Calculated properties

Within r2SCAN meta-GGA, MgCa2AsP [Cmc21, no. 36] is found to have a spontaneous polarization Ps of 15.3 μC/cm², a ferroelectric switching barrier (upper bound) of 76.3 meV per atom, an upper bound on the polar well depth of 76.3 meV per atom, an upper bound on the ideal switching field of 57.3 MV/cm and an energy of the nonpolar reference structure relative to the polar phase of 76.3 meV per atom.